chalcopyrite As₂GeZn by DFT (r2SCAN) => largest thickness-shear coupling k² 0.2 %, maximum e_31,f of a clamped film 0.17 C/m², maximum energy harvesting figure of merit 0.2 GPa
Ag2In2Te3S [C2] by r2SCAN+rVV10 and r2SCAN => largest thickness-shear coupling k² 1.5 %, maximum e_31,f of a clamped film 0.24 C/m², maximum energy harvesting figure of merit 0.6 GPa